DFT results

Within r2SCAN meta-GGA, monoclinic ScFe2CaN3 [No. 10] is found to have a unit cell volume (14 atoms) of 181.3 Å³ and a volume per atom of 12.95 Å³.
Ga4AlN5 [R-3m] was studied in GGA-PBEsol, where its unit cell volume (hexagonal axes) equals 275.6 Å³ and its number of formula units Z equals 3.
Within PET-OMat-S (machine-learned potential), tetragonal Al3Pt2Ru2Ti [No. 99] is found to have a unit cell volume of 115.1 Å³ and a number of atoms in the cell of 8.
Within SevenNet-l3i5 (machine-learned potential), cubic Zn4Se3S [No. 215] is found to have a unit cell volume of 182.1 Å³ and a number of formula units Z of 1.